First-principles data

With r²SCAN+U+rVV10, we obtain for monoclinic ferrous iodide (C2/m) a mean on-site force constant Φii of Fe of 63 N/m and a mean on-site force constant Φii of I of 62 N/m.
With DFT-r2SCAN, we obtain for 4H-zinc(II) selenide (P6_3mc) a mean on-site force constant Φii of Zn of 100 N/m and a mean on-site force constant Φii of Se of 138 N/m.
With DFT-r2SCAN, we obtain for Ta (Im-3m) a mean on-site force constant Φii of Ta of 149 N/m.
Calculations on TmOI (P4/nmm) with r²SCAN+rVV10 yield a mean on-site force constant Φii of Tm of 220 N/m, a mean on-site force constant Φii of O of 209 N/m and a mean on-site force constant Φii of I of 57 N/m.
Calculations on MgHfRh2 (Fm-3m) with DFT-r2SCAN yield a mean on-site force constant Φii of Mg of 122 N/m, a mean on-site force constant Φii of Hf of 186 N/m and a mean on-site force constant Φii of Rh of 156 N/m.
With r²SCAN+U, we obtain for BaMn2O4 (P21/m) a mean on-site force constant Φii of Ba of 109 N/m, a mean on-site force constant Φii of Mn of 314 N/m and a mean on-site force constant Φii of O of 176 N/m.
With DFT-r2SCAN, we obtain for monoclinic LaCrO4F (C2/m) a mean on-site force constant Φii of La of 193 N/m, a mean on-site force constant Φii of Cr of 1014 N/m, a mean on-site force constant Φii of O of 261 N/m and a mean on-site force constant Φii of F of 80 N/m.
With DFT-r2SCAN, we obtain for orthorhombic CsBeAsO4 (Pna2_1) a mean on-site force constant Φii of Cs of 42 N/m, a mean on-site force constant Φii of Be of 224 N/m, a mean on-site force constant Φii of As of 834 N/m and a mean on-site force constant Φii of O of 289 N/m.